Simulation summary

According to scattering in proportion to the density of states in r2SCAN with spin-orbit coupling, FeSi-type RuSi [P213] (temperature: 300, doping: 20) has a Seebeck coefficient with 10²⁰ electrons per cm³ at 300 K, with scattering in proportion to the density of states of -357 μV/K and a Seebeck coefficient with 10²⁰ holes per cm³ at 300 K, with scattering in proportion to the density of states of 209 μV/K.